{"compound": "CsRbAgCl4", "space_group": "Cmcm", "method": "r2SCAN+rVV10", "ε″ (interband, 3 eV)": 0.26, "ε″ (interband, 5 eV)": 0.01}
{"compound": "intermetallic AgAl3", "space_group": "#59", "method": "r²SCAN", "ε″ (interband, 3 eV)": 11, "ε″ (interband, 5 eV)": 1.9}